First-principles data

Crystal  Space group  Theory  Energy above hull [meV/atom]  Cohesive energy [eV/atom]  States at Fermi level [per eV per atom]  Unenhanced Sommerfeld coefficient [mJ/(mol K²)]  Density [g/cm³]  Formation energy with spin-orbit coupling [eV/atom]
In$_{2}$Ir$_{2}$Sr$_{3}$  Pbcm  r²SCAN  44  3.93  0.39  6.37  7.62  -0.426
Sn$_{2}$Ga$_{2}$Sc$_{5}$  Cmce  r²SCAN  38  4.27  0.50  10.71  5.01  -0.683
PdAg6Au  P-6m2  r²SCAN  14  3.15  0.24  4.40  11.62  -0.056
AuAg$_{3}$Sc  Cm  r²SCAN  44  3.54  0.33  3.90  10.6  -0.333